HSE06 run on SrPd2In (space group P63/mmc) finished: unit cell volume (Z = 2) = 191.9 Å³
r²SCAN+rVV10 run on anatase TiO2 (space group I41/amd) finished: unit-cell volume = 135.8 Å³, number of formula units Z = 4
PBE run on Ge5Si (space group Imm2) finished: volume of the conventional unit cell (Z = 2) = 279.4 Å³
LDA run on CuZnAlAs₂ (copper zinc aluminum arsenide) (space group Pmmm, orthorhombic) finished: cell volume V (5 atoms) = 92.36 Å³, volume per atom = 18.47 Å³
r2SCAN run on La₃Rh₉Ga₂Ge₄ (lanthanum rhodium gallium germanide) (space group P6̄2m, hexagonal) finished: volume of the unit cell = 314.5 Å³, number of formula units Z = 1
r2SCAN run on Cs₂AuCdO (cesium gold cadmium oxide) (space group P2₁/m, monoclinic) finished: cell volume V (10 atoms) = 314.7 Å³, volume per atom = 31.47 Å³
r2SCAN run on Co2 Ge1 O4 (space group Fd3̄m, cubic) finished: unit-cell volume = 566.1 Å³, number of atoms in the cell = 56, volume per atom = 10.11 Å³
rigid-ion Morse (force field) run on O6 Si2 Sn1 (space group C2, monoclinic) finished: volume of the unit cell = 266.6 Å³, number of formula units Z = 2, volume per atom = 14.81 Å³
PET-OMAD-S (machine-learned potential) run on Li (space group Fm-3m) finished: unit cell volume (4 atoms) = 80.89 Å³
PBEsol run on Ge2 Sc2 Te7 (space group C2/m, monoclinic) finished: unit-cell volume = 729.7 Å³, number of atoms in the cell = 22
SevenNet-l3i5 (machine-learned potential) run on Ge1 Se4 Sr2 (space group P2₁/m, monoclinic) finished: cell volume V = 410.9 Å³, number of formula units Z = 2
HSE06 run on Ge1 O3 Pb1 (space group R3̄, rhombohedral) finished: volume of the unit cell (hexagonal axes, Z = 6) = 526.8 Å³
r2SCAN run on C1 Sb1 Sc2 (space group P6₃/mmc, hexagonal) finished: unit-cell volume (8 atoms) = 144.0 Å³
PBE+U run on ZnCr₂O₄ (zinc chromium oxide) (space group I4₁/amd, tetragonal) finished: unit cell volume (Z = 4) = 304.1 Å³
r2SCAN run on Ga3 Ge2 Nd3 O10 S3 (space group P6̄2c, hexagonal) finished: conventional cell volume (Z = 2) = 646.4 Å³
PET-OMat-S (machine-learned potential) run on intermetallic TiCu₈ (space group I4/mmm, tetragonal) finished: cell volume (Z = 2) = 222.7 Å³, volume per atom = 12.37 Å³